- RbFe$_3$Ni$_2$As$_2$ (R$\bar{3}$m): r²SCAN magnetic moment 1.18 μB per atom